Calculated properties

Calculations on SnSi4C5 (P3m1) with r2SCAN meta-GGA yield a unit cell volume of 114.1 Å³ and a number of atoms in the cell of 10.

Calculations on B8P2As2BiSb3 (Pm) with r2SCAN meta-GGA yield a conventional cell volume (Z = 1) of 250.5 Å³.

Calculations on Ag2HgSiS2Se2 (Fmm2) with r²SCAN+D3(BJ) yield a cell volume of 757.6 Å³ and a number of atoms in the cell of 32.

With rev-vdW-DF2, we obtain for NbN (Fm-3m) a conventional cell volume of 86.76 Å³ and a number of atoms in the cell of 8.